Task: estimate the r2SCAN result for NiBa3Te4 (Pmmn).
Answer: largest site-resolved magnetic moment 0.72 Bohr magnetons, saturation magnetization 0.00 T, magnitude of the spin polarisation of the Fermi-level density of states 0.00 % and E(lowest non-FM order) − E(FM) -31 meV per magnetic atom

Task: estimate the r2SCAN+rVV10 result for AuPdGd2Se5 (C2/m) (remark: the magnetic order is undecided).
Answer: largest site-resolved magnetic moment 6.99 Bohr magnetons, saturation magnetization 0.00 T, magnitude of the spin polarisation of the Fermi-level density of states 3 % and E(lowest non-FM order) − E(FM) -2 meV per magnetic atom

Task: estimate the r2SCAN result for SrLa3Hf2Ru2O12 (P1) (remark: the magnetic order is undecided).
Answer: largest site-resolved magnetic moment 0.50 Bohr magnetons, saturation magnetization 0.04 T and E(lowest non-FM order) − E(FM) 1 meV per magnetic atom

Task: estimate the r2SCAN result for Ga3Fe13 (Pm-3m).
Answer: largest site-resolved magnetic moment 2.79 Bohr magnetons, saturation magnetization 2.01 T, magnitude of the spin polarisation of the Fermi-level density of states 48 % and E(lowest non-FM order) − E(FM) 111 meV per magnetic atom

Q: What does r2SCAN give for Ni12Fe3W (P4/mmm) (remark: the magnetic order is undecided)?
A: The largest site-resolved magnetic moment is 3.24 Bohr magnetons, the saturation magnetization is 0.00 T, the magnitude of the spin polarisation of the Fermi-level density of states is 0.00 % and the E(lowest non-FM order) − E(FM) is -3 meV per magnetic atom.

Q: What does r2SCAN+U give for VO2 (Pca2_1)?
A: The largest site-resolved magnetic moment is 0.84 Bohr magnetons and the saturation magnetization is 0.40 T.

Task: estimate the r2SCAN result for CoFe3B3 (Pmc2_1) (remark: the magnetic order is undecided).
Answer: largest site-resolved magnetic moment 2.65 Bohr magnetons

Q: What does r2SCAN+U give for VNi3O5 (P2_1/m)?
A: The largest site-resolved magnetic moment is 1.69 Bohr magnetons, the saturation magnetization is 0.00 T and the E(lowest non-FM order) − E(FM) is -56 meV per magnetic atom.

Task: estimate the r2SCAN result for Co3B4 (Immm).
Answer: largest site-resolved magnetic moment 1.49 Bohr magnetons, saturation magnetization 0.14 T, magnitude of the spin polarisation of the Fermi-level density of states 19 % and E(lowest non-FM order) − E(FM) -86 meV per magnetic atom

Task: estimate the r2SCAN result for RuCu5O4 (P-1) (remark: the magnetic order is undecided).
Answer: largest site-resolved magnetic moment 1.04 Bohr magnetons, saturation magnetization 0.00 T, magnitude of the spin polarisation of the Fermi-level density of states 0.00 % and E(lowest non-FM order) − E(FM) -49 meV per magnetic atom

Task: estimate the r2SCAN result for Pt3Rh3Ni2 (Im-3m).
Answer: largest site-resolved magnetic moment 1.01 Bohr magnetons, saturation magnetization 0.42 T, magnitude of the spin polarisation of the Fermi-level density of states 37 % and E(lowest non-FM order) − E(FM) 28 meV per magnetic atom

Q: What does r2SCAN give for TcNd2N3 (Immm) (remark: 4f moments left out)?
A: The largest site-resolved magnetic moment is 0.60 Bohr magnetons, the saturation magnetization is 0.00 T, the magnitude of the spin polarisation of the Fermi-level density of states is 0.00 % and the E(lowest non-FM order) − E(FM) is -50 meV per magnetic atom.

Q: What does r2SCAN+U give for FeRbSiO4 (I-4)?
A: The largest site-resolved magnetic moment is 3.80 Bohr magnetons, the saturation magnetization is 0.00 T and the E(lowest non-FM order) − E(FM) is -13 meV per magnetic atom.

Q: What does r2SCAN give for Ag4AuGa3S8O32 (C2/m)?
A: The largest site-resolved magnetic moment is 0.80 Bohr magnetons, the saturation magnetization is 0.00 T and the E(lowest non-FM order) − E(FM) is -3.1 meV per magnetic atom.

Q: What does r2SCAN give for NbHf2Co2N5 (P1)?
A: The largest site-resolved magnetic moment is 1.91 Bohr magnetons, the saturation magnetization is 0.00 T and the E(lowest non-FM order) − E(FM) is -34 meV per magnetic atom.

Q: What does r2SCAN+U give for Ca2CrNbO6 (P21/c)?
A: The largest site-resolved magnetic moment is 2.39 Bohr magnetons, the saturation magnetization is 0.00 T and the E(lowest non-FM order) − E(FM) is -13 meV per magnetic atom.